Calculated properties

| compound | symmetry | method | volume of the conventional unit cell (8 atoms) [Å³] | volume per atom [Å³] |
|---|---|---|---|---|
| BaMgPH | P4/nmm | SevenNet-0 (machine-learned potential) | 188.7 | 23.59 |